Calculated properties

Crystal & Symmetry & Theory & Result \\
\hline
barium zinc chromium fluoride BaZnCrF$_{7}$ & #14 & r2SCAN+U & effective mass m$_{n}$* for electrons 2° away from the a axis 6.7 m₀; electron m* (∥ b) 26 m₀ \\
MnGeOSe & #14 & r²SCAN & effective mass m$_{n}$* for electrons 4° away from the a axis 1.1 m₀; electron m* (∥ b) 1.3 m₀; electron m* at 4° relative to the a–b plane normal 1.7 m₀ \\
Ga$_{27}$As$_{25}$N$_{2}$ & #1 & r²SCAN & electron effective mass m$_{e}$* at 15° to [1−1−1] 0.064 m₀; m$_{e}$* perpendicular to that axis 0.060 m₀ \\
strontium hafnium oxide SrHfO$_{3}$ & #99 & r²SCAN & ab-plane effective electron mass 0.54 m₀; m$_{e}$*[001] 0.72 m₀ \\
Sn$_{5}$O$_{2}$(PO$_{4}$)$_{2}$ & #2 & r²SCAN & electron effective mass m$_{e}$* at 3° to [110] 0.51 m₀; electron effective mass m$_{e}$* at 3° to [1−10] 0.80 m₀ \\
RbErP2Se7 & C2 & r2SCAN+rVV10 & m$_{e}$* at 6° from the (100) plane normal 0.31 m₀; electron m* (∥ b) 0.51 m₀; m$_{e}$* at 6° from c 3.0 m₀ \\
Cs$_{2}$TcI$_{4}$Br$_{2}$ & #12 & r2SCAN+rVV10 & electron m* (∥ b) 3.6 m₀; electron effective mass m$_{e}$* at 28° to [101] 4.0 m₀; electron effective mass m$_{e}$* at 10° to [10−1] 12 m₀ \\
cerium cobalt protactinium oxide CeCoPa$_{2}$O$_{8}$ & #10 & r2SCAN+U & electron m* (∥ b) 4.0 m₀; electron effective mass m$_{e}$* along the a direction 38 m₀ \\
Tl2HgUBr8 & P2/m & r2SCAN+U & effective mass m$_{n}$* for electrons 17° away from the a axis 27 m₀ \\
ordered Hg$_{0.5}$Cd$_{0.5}$Se$_{2}$C$_{2}$N$_{2}$ & #82 & r²SCAN & ab-plane effective electron mass 1.3 m₀; m$_{e}$*[001] 1.5 m₀ \\
potassium sodium indium phosphide K$_{2}$NaInP$_{2}$ & #72 & r2SCAN+rVV10 & m$_{e}$*[001] 0.19 m₀; electron effective mass m$_{e}$* along the a direction 0.21 m₀; electron m* (∥ b) 0.21 m₀ \\
mercury manganese oxide HgMnO$_{3}$ & #2 & r2SCAN+U & electron m* at 16° relative to the a–b plane normal 0.65 m₀; effective mass m$_{n}$* for electrons 16° away from the a axis 0.80 m₀; electron effective mass at 16° from the normal to the ac plane 2.6 m₀ \\
Cs2Y2PaSe6 & C2/m & r2SCAN+rVV10 & m$_{e}$* at 2° from the (100) plane normal 1.5 m₀; electron m* (∥ b) 1.7 m₀; m$_{e}$* at 2° from c 2.0 m₀ \\
C$_{20}$H$_{12}$CuN$_{2}$O$_{4}$ & #15 & r2SCAN+rVV10 & electron m* (∥ b) 49 m₀ \\
NaSr$_{2}$SbBr$_{8}$ & #10 & r2SCAN+rVV10 & m$_{e}$* along [101] 0.34 m₀; electron effective mass m$_{e}$* at 2° to [10−1] 6.2 m₀ \\
K$_{2}$Hg$_{3}$Si$_{2}$S$_{8}$ & #5 & r2SCAN+rVV10 & m$_{e}$* along [101] 0.30 m₀; m$_{e}$* along [10−1] 0.51 m₀; electron m* (∥ b) 0.92 m₀ \\
TlAtCl4 & Fddd & r2SCAN+rVV10 & m$_{e}$*[001] 0.46 m₀; electron effective mass m$_{e}$* along the a direction 1.2 m₀; electron m* (∥ b) 4.1 m₀ \\
C30H44S4 & P-1 & r2SCAN+rVV10 & effective mass m$_{n}$* for electrons 3° away from the a axis 6.4 m₀; m$_{e}$* at 4° from c 36 m₀ \\
Na$_{2}$Fe(AsO$_{4}$)(CO$_{3}$) & #11 & r2SCAN+U & electron effective mass m$_{e}$* along the a direction 5.9 m₀ \\
C$_{16}$H$_{28}$CuN$_{4}$O$_{14}$ & #2 & r2SCAN+rVV10 & electron m* (∥ b) 27 m₀ \\
potassium neodymium dysprosium selenide K$_{3}$NdDy$_{2}$Se$_{6}$ & #12 & r2SCAN+rVV10 & electron effective mass m$_{e}$* along the a direction 0.46 m₀; electron m* (∥ b) 0.46 m₀; conduction-band effective mass normal to the (001) plane 0.72 m₀ \\
K$_{3}$YAs$_{2}$O$_{6}$ & #164 & r²SCAN & ab-plane effective electron mass 1.3 m₀; m$_{e}$*[001] 1.2 m₀ \\
Sc2IrO6 & P42/mnm & r²SCAN & ab-plane effective electron mass 1.7 m₀; m$_{e}$*[001] 3.0 m₀ \\
silver copper nickel fluoride AgCuNiF$_{6}$ & #163 & r2SCAN+U & ab-plane effective electron mass 4.6 m₀ \\
Cm$_{2}$Se$_{2}$S & #63 & r2SCAN+rVV10 & electron effective mass m$_{e}$* along the a direction 0.30 m₀; electron m* (∥ b) 0.69 m₀; m$_{e}$*[001] 0.84 m₀ \\
K6H3ClF2 & C2/m & r²SCAN & electron effective mass m$_{e}$* at 21° to [10−1] 0.49 m₀; m$_{e}$* perpendicular to that axis 0.64 m₀ \\
monoclinic Ba4La2RuSbO12 & C2/m & r²SCAN & electron m* (∥ b) 0.98 m₀ \\
CsOsH2Br8 & P-1 & r2SCAN+rVV10 & electron effective mass m$_{e}$* along the a direction 1.5 m₀; electron m* at 18° relative to the a–b plane normal 20 m₀; electron effective mass at 29° from the normal to the ac plane 34 m₀ \\
ZnFeGeO$_{4}$ & #91 & r2SCAN+U & ab-plane effective electron mass 0.30 m₀; m$_{e}$*[001] 0.31 m₀ \\
Hg3SnO2F6 & P-3m1 & r2SCAN+rVV10 & ab-plane effective electron mass 0.51 m₀; m$_{e}$*[001] 0.97 m₀ \\
GdCu$_{3}$(OH)$_{6}$Cl$_{3}$ & #164 & r²SCAN & ab-plane effective electron mass 17 m₀ \\
ordered Hg$_{0.5}$Cd$_{0.5}$S$_{2}$C$_{2}$N$_{2}$ & #82 & r²SCAN & ab-plane effective electron mass 1.9 m₀; m$_{e}$*[001] 2.8 m₀ \\